First-principles data

Formula  Symmetry  Case  Functional  Remark  Result
K2S5  P212121  electrons  HSE06 + spin-orbit coupling  -  maximum power factor per unit relaxation time (PF/τ) at room temperature 7.7 ×10¹⁰ W/(m K² s); maximum power factor per unit relaxation time (PF/τ) at 600 K 15 ×10¹⁰ W/(m K² s); maximum power factor per unit relaxation time (PF/τ) at 900 K 19 ×10¹⁰ W/(m K² s)
La₂Cu₂O₂TeSe  P4mm  holes  HSE06 + spin-orbit coupling  -  maximum power factor per unit relaxation time (PF/τ) at room temperature 4.4 ×10¹⁰ W/(m K² s); maximum power factor per unit relaxation time (PF/τ) at 600 K 16 ×10¹⁰ W/(m K² s); maximum power factor per unit relaxation time (PF/τ) at 900 K 31 ×10¹⁰ W/(m K² s)
TlScMo2O8  P-3m1  electrons  HSE06 + spin-orbit coupling  -  maximum power factor per unit relaxation time (PF/τ) at room temperature 15 ×10¹⁰ W/(m K² s); maximum power factor per unit relaxation time (PF/τ) at 600 K 30 ×10¹⁰ W/(m K² s); maximum power factor per unit relaxation time (PF/τ) at 900 K 41 ×10¹⁰ W/(m K² s)
Sr₂YTaO₆ (strontium yttrium tantalate)  I4/m  holes  HSE06 + spin-orbit coupling  -  maximum power factor per unit relaxation time (PF/τ) at room temperature 46 ×10¹⁰ W/(m K² s); maximum power factor per unit relaxation time (PF/τ) at 600 K 55 ×10¹⁰ W/(m K² s); maximum power factor per unit relaxation time (PF/τ) at 900 K 62 ×10¹⁰ W/(m K² s)
Ag2InAlSe4  I-4  electrons  HSE06 + spin-orbit coupling  -  maximum power factor per unit relaxation time (PF/τ) at room temperature 1.5 ×10¹⁰ W/(m K² s); maximum power factor per unit relaxation time (PF/τ) at 600 K 4.1 ×10¹⁰ W/(m K² s); maximum power factor per unit relaxation time (PF/τ) at 900 K 7.3 ×10¹⁰ W/(m K² s)
rutile platinum dioxide  -  electrons  HSE06 + spin-orbit coupling  -  maximum power factor per unit relaxation time (PF/τ) at room temperature 25 ×10¹⁰ W/(m K² s); maximum power factor per unit relaxation time (PF/τ) at 600 K 63 ×10¹⁰ W/(m K² s); maximum power factor per unit relaxation time (PF/τ) at 900 K 99 ×10¹⁰ W/(m K² s)
Sr6Y2Ga4O15  C2  holes  r2SCAN + spin-orbit coupling  The holes are so heavy that they may hop rather than move in bands, which the calculation assumes  maximum power factor per unit relaxation time (PF/τ) at room temperature 4.6 ×10¹⁰ W/(m K² s)
Ba5As2O2  Ima2  holes  HSE06 + spin-orbit coupling  -  maximum power factor per unit relaxation time (PF/τ) at room temperature 11 ×10¹⁰ W/(m K² s); maximum power factor per unit relaxation time (PF/τ) at 600 K 16 ×10¹⁰ W/(m K² s); maximum power factor per unit relaxation time (PF/τ) at 900 K 19 ×10¹⁰ W/(m K² s)
Ba₂SnOF₆  Cc  holes  r2SCAN + spin-orbit coupling  The holes are so heavy that they may hop rather than move in bands, which the calculation assumes  maximum power factor per unit relaxation time (PF/τ) at room temperature 6.4 ×10¹⁰ W/(m K² s); maximum power factor per unit relaxation time (PF/τ) at 600 K 6.2 ×10¹⁰ W/(m K² s); maximum power factor per unit relaxation time (PF/τ) at 900 K 5.5 ×10¹⁰ W/(m K² s)
Mg₄GeSi  P4/mmm  electrons  HSE06 + spin-orbit coupling  -  maximum power factor divided by relaxation time at room temperature with a Seebeck coefficient magnitude of at least 100 μV/K 3.5 ×10¹⁰ W/(m K² s); maximum power factor divided by relaxation time at 600 K with a Seebeck coefficient magnitude of at least 100 μV/K 23 ×10¹⁰ W/(m K² s)
Rh2O3(II)-type gallium(III) oxide  -  electrons  r2SCAN + spin-orbit coupling  -  maximum power factor per unit relaxation time (PF/τ) at room temperature 2.0 ×10¹⁰ W/(m K² s); maximum power factor per unit relaxation time (PF/τ) at 600 K 5.6 ×10¹⁰ W/(m K² s); maximum power factor per unit relaxation time (PF/τ) at 900 K 10 ×10¹⁰ W/(m K² s)
Cd₄TeSeS₂  I-42m  holes  HSE06 + spin-orbit coupling  -  maximum power factor divided by relaxation time at room temperature with a Seebeck coefficient magnitude of at least 100 μV/K 6.8 ×10¹⁰ W/(m K² s); maximum power factor divided by relaxation time at 600 K with a Seebeck coefficient magnitude of at least 100 μV/K 26 ×10¹⁰ W/(m K² s)
BaAg₂SiSe₄  I222  electrons  r2SCAN + spin-orbit coupling  The undoped crystal's own electrons and holes change the coefficient by 10 μV/K or more up to 10¹⁸ per cm³ at 900 K, and the second set's often at heavier doping and lower temperature too. Those values hang on the gap, and on giving electrons and holes the same relaxation time. r2SCAN usually makes a gap too narrow. HSE06 gives these bands a gap of 1.23 eV  maximum power factor per unit relaxation time (PF/τ) at room temperature 2.9 ×10¹⁰ W/(m K² s); maximum power factor per unit relaxation time (PF/τ) at 600 K 10 ×10¹⁰ W/(m K² s); maximum power factor per unit relaxation time (PF/τ) at 900 K 20 ×10¹⁰ W/(m K² s)
CsKNa2Li12Si4O16  I4/m  holes  r2SCAN + spin-orbit coupling  The holes are so heavy that they may hop rather than move in bands, which the calculation assumes  maximum power factor per unit relaxation time (PF/τ) at room temperature 7.3 ×10¹⁰ W/(m K² s); maximum power factor per unit relaxation time (PF/τ) at 600 K 9.4 ×10¹⁰ W/(m K² s); maximum power factor per unit relaxation time (PF/τ) at 900 K 9.6 ×10¹⁰ W/(m K² s)
BaHfV₂O₈  P-3m1  holes  r2SCAN + spin-orbit coupling  -  maximum power factor per unit relaxation time (PF/τ) at room temperature 8.2 ×10¹⁰ W/(m K² s); maximum power factor per unit relaxation time (PF/τ) at 600 K 24 ×10¹⁰ W/(m K² s); maximum power factor per unit relaxation time (PF/τ) at 900 K 34 ×10¹⁰ W/(m K² s)
La₃Ta₂N₅Se₂  I4/mmm  electrons  HSE06 + spin-orbit coupling  -  maximum power factor per unit relaxation time (PF/τ) at room temperature 4.8 ×10¹⁰ W/(m K² s); maximum power factor per unit relaxation time (PF/τ) at 600 K 8.7 ×10¹⁰ W/(m K² s); maximum power factor per unit relaxation time (PF/τ) at 900 K 21 ×10¹⁰ W/(m K² s)
chalcopyrite zinc germanium arsenide  -  holes  HSE06 + spin-orbit coupling  -  maximum power factor divided by relaxation time at room temperature with a Seebeck coefficient magnitude of at least 100 μV/K 5.9 ×10¹⁰ W/(m K² s); maximum power factor divided by relaxation time at 600 K with a Seebeck coefficient magnitude of at least 100 μV/K 26 ×10¹⁰ W/(m K² s); maximum power factor divided by relaxation time at 900 K with a Seebeck coefficient magnitude of at least 100 μV/K 55 ×10¹⁰ W/(m K² s)
monoclinic ZrO2  P21/c  electrons  HSE06 + spin-orbit coupling  -  maximum power factor per unit relaxation time (PF/τ) at room temperature 8.7 ×10¹⁰ W/(m K² s); maximum power factor per unit relaxation time (PF/τ) at 600 K 22 ×10¹⁰ W/(m K² s); maximum power factor per unit relaxation time (PF/τ) at 900 K 37 ×10¹⁰ W/(m K² s)
SrCa(O₂)₂  C2/m  electrons  r2SCAN + spin-orbit coupling  -  maximum power factor per unit relaxation time (PF/τ) at room temperature 27 ×10¹⁰ W/(m K² s); maximum power factor per unit relaxation time (PF/τ) at 600 K 55 ×10¹⁰ W/(m K² s); maximum power factor per unit relaxation time (PF/τ) at 900 K 81 ×10¹⁰ W/(m K² s)
K3CaHP2O8  C2/m  electrons  HSE06 + spin-orbit coupling  -  maximum power factor per unit relaxation time (PF/τ) at room temperature 3.0 ×10¹⁰ W/(m K² s); maximum power factor per unit relaxation time (PF/τ) at 600 K 8.3 ×10¹⁰ W/(m K² s); maximum power factor per unit relaxation time (PF/τ) at 900 K 15 ×10¹⁰ W/(m K² s)
YOF  P21/c  electrons  r2SCAN + spin-orbit coupling  -  maximum power factor per unit relaxation time (PF/τ) at room temperature 3.0 ×10¹⁰ W/(m K² s); maximum power factor per unit relaxation time (PF/τ) at 600 K 11 ×10¹⁰ W/(m K² s); maximum power factor per unit relaxation time (PF/τ) at 900 K 22 ×10¹⁰ W/(m K² s)
SrZrV₂O₈  C2/m  holes  HSE06 + spin-orbit coupling  -  maximum power factor divided by relaxation time at room temperature with a Seebeck coefficient magnitude of at least 100 μV/K 8.8 ×10¹⁰ W/(m K² s)
SrCaMgSbP  Cmc2₁  holes  r2SCAN + spin-orbit coupling  The undoped crystal's own electrons and holes change the coefficient by 10 μV/K or more up to 10¹⁸ per cm³ at 900 K, and the second set's often at heavier doping and lower temperature too. Those values hang on the gap, and on giving electrons and holes the same relaxation time. r2SCAN usually makes a gap too narrow. HSE06 gives these bands a gap of 1.39 eV  maximum power factor per unit relaxation time (PF/τ) at room temperature 6.9 ×10¹⁰ W/(m K² s); maximum power factor per unit relaxation time (PF/τ) at 600 K 17 ×10¹⁰ W/(m K² s); maximum power factor per unit relaxation time (PF/τ) at 900 K 28 ×10¹⁰ W/(m K² s)
Ag₃In(PO₄)₂  C2/m  holes  HSE06 + spin-orbit coupling  -  maximum power factor per unit relaxation time (PF/τ) at room temperature 12 ×10¹⁰ W/(m K² s); maximum power factor per unit relaxation time (PF/τ) at 600 K 14 ×10¹⁰ W/(m K² s); maximum power factor per unit relaxation time (PF/τ) at 900 K 12 ×10¹⁰ W/(m K² s)